Calculations on TiGe7O16 (space group Cmmm) with HSE06 hybrid DFT yield a cell volume (48 atoms) of 451.7 Å³ and a volume per atom of 9.410 Å³. Calculations on CdIn2GeAs4 (space group I-42m) with HSE06 hybrid DFT yield a cell volume (16 atoms) of 428.1 Å³. With MS2, we obtain for rutile iron difluoride a cell volume of 72.66 Å³ and a number of formula units Z of 2. With r2SCAN meta-GGA, we obtain for trigonal Pd1 Sc3 Zn2 (space group P-3m1, no. 164) a cell volume (Z = 1) of 109.5 Å³. With DFT-LDA, we obtain for tetragonal Ca1 Ge2 Ni1 Ru1 (space group I-4m2, no. 119) a cell volume of 164.6 Å³, a number of formula units Z of 2 and a volume per atom of 16.46 Å³. Calculations on hexagonal B2 Rh1 Sc3 (space group P6_3/mmc, no. 194) with r2SCAN meta-GGA yield a cell volume (Z = 2) of 185.3 Å³. Calculations on tetragonal Ag1 As2 Sc3 Se2 (space group P-4m2, no. 115) with SevenNet-l3i5 (machine-learned potential) yield a cell volume (8 atoms) of 229.8 Å³. With DFT (PBEsol), we obtain for Ga3PAs2 (space group Pmm2) a cell volume (Z = 2) of 261.2 Å³. With DFT (PBE), we obtain for CsCl-type lithium auride a cell volume (Z = 1) of 30.86 Å³. Calculations on hexagonal cadmium dibromide (space group P6_3mc, no. 186) with PET-MAD-S 1.6+D3(BJ) (machine-learned potential) yield a cell volume (6 atoms) of 171.9 Å³. Calculations on trigonal silicon ditelluride (space group P-3m1, no. 164) with vdW-DF-C09 yield a cell volume (Z = 1) of 83.03 Å³. Calculations on monoclinic H2 S3 Se1 Y2 (space group Pm, no. 6) with HSE06+D3 yield a cell volume (8 atoms) of 180.0 Å³.